First-principles data

crystal & space group & method & theoretical direct gap E_g^dir [eV] \\
\hline
tetragonal BaCe2MnS5 & #140 & r2SCAN meta-GGA & 0.54 \\